First-principles data

When Sn$_3$MgCu$_2$S$_8$ (space group R$\bar{3}$m, #166) is calculated with r²SCAN+rVV10, the volume is 20.1 Å3/atom.